Computed values

| Formula | Symmetry | Method | Remark | Result |
|---|---|---|---|---|
| SiSO | I212121 | MACE-MPA-0 (machine-learned potential) | - | unit-cell volume (12 atoms) 222.9 Å³ |
| sodium aurate | C2/m, monoclinic | HSE06 | - | unit-cell volume (Z = 2) 108.7 Å³ |
| LaSi2Ge3 | Imm2, orthorhombic | r2SCAN | - | unit-cell volume (Z = 2) 243.3 Å³ |
| Ga4In2PAs5 | Pmm2, orthorhombic | B3LYP | - | unit-cell volume (12 atoms) 303.8 Å³ |
| SnRh3Sr2 | R-3m, rhombohedral | r2SCAN | - | unit-cell volume (hexagonal axes, Z = 3) 370.3 Å³; volume per atom 20.57 Å³ |
| Au14CrMg | P4/mmm, tetragonal | r2SCAN | - | unit-cell volume (16 atoms) 277.6 Å³; volume per atom 17.35 Å³ |
| TaMo | Cmmm | MACE-MPA-0 (machine-learned potential) | - | unit-cell volume (4 atoms) 67.24 Å³ |
| C18H16N2PtS2 | Cc, monoclinic | r2SCAN+rVV10 | - | unit-cell volume 1576 Å³; number of formula units Z 4 |
| Bi2GaPt5Cs | P4/mmm, tetragonal | r2SCAN+rVV10 | - | unit-cell volume 203.8 Å³; number of formula units Z 1; volume per atom 22.65 Å³ |
| TiZrBa2O6 | Fm-3m, cubic | PBEsol | - | unit-cell volume 544.6 Å³; number of atoms in the cell 40 |
| SnAg2BaTeSe3 | P1, triclinic | r2SCAN+rVV10 | - | unit-cell volume (Z = 1) 233.1 Å³; volume per atom 29.14 Å³ |
| Rb2TeBr2Cl2I2 | C2/m, monoclinic | HSE06 | - | unit-cell volume 708.3 Å³; number of atoms in the cell 18; volume per atom 39.35 Å³ |
| ZnAsI | Cmcm, orthorhombic | HSE06+D3(BJ) | - | unit-cell volume (12 atoms) 338.9 Å³ |
| AlTiNd2O6 | P4/mmm, tetragonal | MACE-MPA-0 (machine-learned potential) | not the ground state | unit-cell volume (10 atoms) 115.4 Å³ |
| Hf5Zn2N3 | R-3m, rhombohedral | r2SCAN | - | unit-cell volume (hexagonal axes, Z = 3) 440.7 Å³ |
| Pd8YCa7 | Pmm2, orthorhombic | r2SCAN | - | unit-cell volume (16 atoms) 368.5 Å³ |